According to r2SCAN meta-GGA, O4Pt2Sr (#131) has a bulk modulus K of 65 GPa.
According to r2SCAN meta-GGA, Co4Ir5 (Immm) has a bulk modulus K of 282 GPa.
At the PET-OMat-S (machine-learned potential) level, Mg3Sc3Pd2Au (P-62m) shows a bulk modulus K of 78 GPa.
According to r2SCAN meta-GGA, MnPt5Si (#123) has a bulk modulus K of 223 GPa.
At the r2SCAN meta-GGA level, HfZn2Ga2 (Cmcm) shows a bulk modulus K of 110 GPa.
At the r2SCAN+D4 level, S2W (#157) shows a bulk modulus K of 51 GPa. When S2W (P63/mmc) is measured, the bulk modulus is 61 GPa.
According to BLYP, rock-salt ClNa has a bulk modulus K of 22 GPa. As measured, it has a bulk modulus of 24 GPa (rock salt).
According to r2SCAN meta-GGA, BGeZr3 (#63) has a bulk modulus K of 132 GPa.
According to r2SCAN meta-GGA, AlCuNi2 (#123) has a bulk modulus K of 186 GPa.
At the r2SCAN meta-GGA level, BiCoPb8Pd9Zr9 (#157) shows a bulk modulus K of 118 GPa.
At the r2SCAN meta-GGA level, LaCo4Ge4 (I4/m) shows a bulk modulus K of 114 GPa.
At the r2SCAN+rVV10 level, CdIn2S8Zr2 (#44) shows a bulk modulus K of 56 GPa.